Calculated properties

Q: What does r2SCAN+rVV10 give for Ba₅Bi₂Te₂ (#166)?
A: The cell volume (hexagonal axes) is 1233 Å³ and the number of atoms in the cell is 27.

Q: What does AM05 give for antifluorite Mg2Sn (Fm-3m)?
A: The cell volume (Z = 4) is 310.3 Å³.